First-principles data

| Formula | Space group | Method | Result |
|---|---|---|---|
| La2RuGaSb | P4/mmm | MACE-MPA-0 (machine-learned potential) | elastic constant C44 19.37 GPa; polycrystalline Poisson's ratio ν (Hill average) 0.298; longitudinal acoustic velocity (polycrystalline average) 3.915 km s⁻¹; transverse wave speed cT in a polycrystalline solid 2.100 km s⁻¹; ΘD (elastic) 227.8 K |
| NbVMo2 | Fm-3m | PBEsol | elastic constant C44 62.65 GPa; direction-averaged ωp 7.917 eV; direction-averaged ρλ 6.254 10⁻¹⁶ Ω m²; polycrystalline Poisson's ratio ν (Hill average) 0.343; longitudinal acoustic velocity (polycrystalline average) 6.128 km s⁻¹; transverse wave speed cT in a polycrystalline solid 2.997 km s⁻¹ |
| SnPb6S7 | R-3m | PET-MAD-S 1.6 (machine-learned potential) | elastic constant C44 42.11 GPa; polycrystalline Poisson's ratio ν (Hill average) 0.289; longitudinal acoustic velocity (polycrystalline average) 3.610 km s⁻¹; transverse wave speed cT in a polycrystalline solid 1.967 km s⁻¹; ΘD (elastic) 219.0 K |
| TlLiS | P3m1 | MACE-MPA-0 (machine-learned potential) | elastic constant C44 3.58 GPa; polycrystalline Poisson's ratio ν (Hill average) 0.304; longitudinal acoustic velocity (polycrystalline average) 2.154 km s⁻¹; transverse wave speed cT in a polycrystalline solid 1.142 km s⁻¹; ΘD (elastic) 130.2 K |
| LaRhPdSbAs | P4/nmm | PET-OMat-S (machine-learned potential) | elastic constant C44 31.77 GPa; polycrystalline Poisson's ratio ν (Hill average) 0.358; longitudinal acoustic velocity (polycrystalline average) 4.230 km s⁻¹; transverse wave speed cT in a polycrystalline solid 1.987 km s⁻¹; ΘD (elastic) 241.3 K |